Computed values

| crystal | symmetry | method | result |
|---|---|---|---|
| tetragonal MoNa$_{3}$O$_{4}$Cl | No. 129 | PBE | volume of the unit cell (Z = 2) 311.2 Å³ |
| K4TlVMo2O12 | P-1 | r²SCAN | volume of the unit cell 709.2 Å³; number of atoms in the cell 40 |